Simulation summary

## Sn₃Bi₂ [Immm, No. 71]
r2SCAN+rVV10 results
resistivity times mean free path along worst axis: 16.4 ×10⁻¹⁶ Ω m²